formula	space group	functional	result
tetragonal cadmium mercury selenide (CdHg4Se5)	I-4	hybrid DFT (HSE06)	unit cell volume (20 atoms) 587.0 Å³; volume per atom 29.35 Å³
RuCu8	I4/mmm	DFT (r2SCAN)	unit cell volume (Z = 2) 212.4 Å³
monoclinic Sn2PtS2Se4	Cm	PET-OMat-S+D3(BJ) (machine-learned potential)	cell volume 405.9 Å³; number of atoms in the cell 18
tetragonal intermetallic Zr2TiZn	P4/mmm	hybrid DFT (HSE06)	unit cell volume 78.62 Å³; number of formula units Z 1; volume per atom 19.66 Å³
monoclinic lithium scandium tantalum telluride (Li2ScTaTe4)	P2/m	PET-OMAD-S (machine-learned potential)	cell volume V (8 atoms) 185.2 Å³; volume per atom 23.15 Å³
Ga3InN3As	P3m1	DFT (PBEsol)	conventional cell volume (8 atoms) 118.2 Å³
hexagonal strontium gallium germanide (SrGaGe)	P6_3/mmc	DFT (r2SCAN)	unit cell volume (Z = 4) 298.7 Å³
orthorhombic Au2GeSe2Te	Imm2	r2SCAN+SOC	conventional cell volume 322.4 Å³; number of atoms in the cell 12
Ca2RuSbO6	C2/m	MACE-MPA-0 (machine-learned potential)	unit cell volume 249.7 Å³; number of formula units Z 2
orthorhombic Eu2Mg2SiGe	Pmc2_1	MACE-MPA-0 (machine-learned potential)	unit cell volume 293.2 Å³; number of atoms in the cell 12
tetragonal hafnium niobium carbide (HfNbC2)	P4/nmm	DFT (r2SCAN)	unit cell volume (Z = 2) 94.72 Å³
triclinic C14H10Ga2Cl4O4	P-1	r2SCAN+D4	unit cell volume 448.6 Å³; number of atoms in the cell 34